Crystal, Space group, Theory, Remark, Result
yavapaiite-type BaGeO8P2, "C2/m, monoclinic", r2SCAN0, -, total magnetic moment 0.00 μB/formula unit
BaMnP2S8, "P-3, trigonal", r2SCAN, -, magnetic moment 3.0 μB/formula unit
Ba2CrO6Sb, "Fm-3m, cubic", TASK, other calculations of this phase find no net moment, net moment per formula unit 3.0 μB
Au2GeMnSe4, "I-42m, tetragonal", LDA, another spin order may be lower, magnetic moment 4.73 μB per formula unit
CoPt2Ni, P4/mmm, WC, -, magnetic moment 3.20 μB/formula unit
AgBiPd, "P63/mmc, hexagonal", r2SCAN+rVV10, -, net magnetic moment 0.00 μB/formula unit
GdRbS2, "R-3m, rhombohedral", r2SCAN, other calculations of this phase find no net moment, magnetic moment 7.0 μB/formula unit
Mn3SSe2, "C2/m, monoclinic", LAK, -, total spin moment per formula unit 0.00 μB
CoCu2Ru, "Fm-3m, cubic", PBE, another spin order may be lower, magnetic moment per formula unit 3.03 μB
Mn3NSb, "P-4m2, tetragonal", r2SCAN, -, total spin moment per formula unit 0.00 μB
BNi4Tb, "P6/mmm, hexagonal", r2SCAN, 4f moments left out, magnetic moment 0.00 μB/formula unit
Al4CoIr2, "P4/mmm, tetragonal", PBEsol+SOC, -, net moment 0.49 μB/formula unit
FePt14V, "P4/mmm, tetragonal", r2SCAN, -, total spin moment 6.38 μB per formula unit
Ba2CuGe2O7, P-421m, SOGGA, other calculations of this phase find no net moment, M_tot 1.00 μB per formula unit
AlGaP2, "P-4m2, tetragonal", r2SCAN+rVV10, -, net moment 0.00 μB/formula unit
Ba2GaRbTe4, "Pnma, orthorhombic", r2SCAN+rVV10, -, total magnetic moment 0.00 μB per formula unit